DFT results

Sc5PSe4 in I4/m, tetragonal by SG4 => volume of the conventional unit cell (Z = 2) 386.9 Å³